Computed values

Formula, Symmetry, Functional, Remark, Result
NaKF2, R-3m, PBEsol+D3(BJ), -, volume of the conventional unit cell (hexagonal axes) 177.4 Å³; number of formula units Z 3; volume per atom 14.78 Å³
full-Heusler Fe2TiGe, -, r²SCAN, -, volume of the conventional unit cell (16 atoms) 188.6 Å³; volume per atom 11.79 Å³
orthorhombic La3Ag2Au2Sn4, "Imm2, no. 44", PET-MAD-S 1.6 (machine-learned potential), -, volume of the conventional unit cell 554.0 Å³; number of formula units Z 2
post-perovskite CaPtO3, -, DFT-LDA, -, volume of the conventional unit cell 218.4 Å³; number of formula units Z 4
monoclinic MgCdZn2S4, "Cm, no. 8", optB88-vdW, -, volume of the conventional unit cell 361.8 Å³; number of formula units Z 2
tetragonal PdPtS2, "I4_122, no. 98", revTPSS, -, volume of the conventional unit cell (16 atoms) 298.3 Å³
tetragonal BaAu2SnSb, "I-4m2, no. 119", GGA-PBEsol, -, volume of the conventional unit cell (Z = 2) 260.3 Å³
monoclinic NbWAsP3, "Cm, no. 8", PET-OMAD-S (machine-learned potential), -, volume of the conventional unit cell 186.6 Å³; number of atoms in the cell 12
triclinic Si15As16P2S15, "P1, no. 1", rev-vdW-DF2, -, volume of the conventional unit cell 1096 Å³; number of formula units Z 1; volume per atom 22.83 Å³
orthorhombic InS, "Pnnm, no. 58", GGA-PBEsol, doubtful: it relaxed to a cell whose proportions differ from the given one's by over 8%, volume of the conventional unit cell (Z = 4) 183.2 Å³
SrHfO3, P4/mbm, PET-OMAD-S (machine-learned potential), -, volume of the conventional unit cell (Z = 2) 134.7 Å³
tetragonal La6CoBi2, "P4/mnc, no. 128", r²SCAN, -, volume of the conventional unit cell (Z = 2) 569.9 Å³
orthorhombic Li2ZnSiS4, "Pmn2_1, no. 31", r²SCAN, -, volume of the conventional unit cell 308.8 Å³; number of formula units Z 2
high-temperature hexagonal BaAl2O4, -, r²SCAN, -, volume of the conventional unit cell (14 atoms) 208.6 Å³
hexagonal Y2Co3Sn, "P6_3/mmc, no. 194", GGA-PBEsol, -, volume of the conventional unit cell (Z = 2) 199.4 Å³
tetragonal Sn3GeSi2, "I-4m2, no. 119", PET-OMat-S (machine-learned potential), -, volume of the conventional unit cell 343.9 Å³; number of formula units Z 2; volume per atom 28.66 Å³
monoclinic CsRbLa2Si2O8, "P2_1, no. 4", r²SCAN, -, volume of the conventional unit cell 420.8 Å³; number of formula units Z 2; volume per atom 15.03 Å³
monoclinic In2GaSb2P, "Cm, no. 8", revPBE+D3(BJ), -, volume of the conventional unit cell 350.3 Å³; number of formula units Z 2
RbAlSe2, C2/c, r2SCAN+rVV10, -, volume of the conventional unit cell (Z = 4) 491.8 Å³
orthorhombic MgHg2Se3, "Cmc2_1, no. 36", DFT-LDA, -, volume of the conventional unit cell 656.9 Å³; number of formula units Z 4
orthorhombic MgNiF4, "Cmmm, no. 65", PBE+U, -, volume of the conventional unit cell 140.3 Å³; number of formula units Z 2; volume per atom 11.69 Å³
B2 ScPt, "Pm-3m, no. 221", optB88-vdW, -, volume of the conventional unit cell (Z = 1) 35.72 Å³
cubic BaAuGa, "P2_13, no. 198", PET-OMAD-S (machine-learned potential), -, volume of the conventional unit cell (Z = 4) 329.6 Å³; volume per atom 27.46 Å³
LuBi8In7O24, P1, r2SCANh, -, volume of the conventional unit cell 565.6 Å³; number of formula units Z 1